Crystal, Symmetry, System, Functional, "Band gap of the bands used, in HSE06 with spin-orbit coupling [eV]"
Zn2Sb3As, P21/c, "temperature: 600, bands: hse06, carriers: holes, doping: 19", r²SCAN's bands fitted to HSE06's (with spin-orbit coupling), 0.83